Computed values

According to PBEsol, a (101) film of Co2PtNi2Al5 (about 8 Å thick (on the ordered crystal's own axes), with Si for the outermost Al) has an average nearest-neighbor distance of 2.420 Å, a thickness excluding van der Waals radii of 7.914 Å and a distance from a substituted site to the nearest host atom in the film of 2.344 Å.